First-principles data

[r2SCAN+rVV10] amorphous Sn55Zn21Mg17In7 oxide (remark: a learned potential made the glass): density = 5.978 g/cm³, Young's modulus = 121.128 GPa, mean coordination of the cations = 5.343, mean bond length = 2.053 Å, formation energy = -1.892 eV/atom
[r2SCAN] BaPt(BO3)2 [R-3, No. 148]: density = 5.97 g/cm³, energy above competing phases = 26 meV/atom, cohesive energy = 5.91 eV/atom
[r2SCAN+rVV10] amorphous SiO2-Al2O3 (molar ratio 96.9:3.1) (remark: a learned potential made the glass; the cells have voids): density = 2.23 g/cm³
[r2SCAN] Ag8Mg3Ga4TaF28 [P1]: density = 5.56 g/cm³, energy above competing phases = 124 meV/atom, cohesive energy = 4.12 eV/atom
[r2SCAN] MnFeSi4 [P4/mmm, No. 123]: density = 4.93 g/cm³
[r2SCAN] SnAs2O5 [Pbcn]: density = 5.22 g/cm³, energy above competing phases = 84 meV/atom, cohesive energy = 4.31 eV/atom
[r2SCAN+rVV10] Ti2WO7 [Cmmm, No. 65]: density = 4.95 g/cm³, energy above competing phases = 225 meV/atom, cohesive energy = 6.55 eV/atom
[r2SCAN+rVV10] SnNb2SeS4 [P-1, No. 2]: density = 4.89 g/cm³, energy above competing phases = 30 meV/atom, cohesive energy = 5.03 eV/atom, states at Fermi level = 0.36 per eV per atom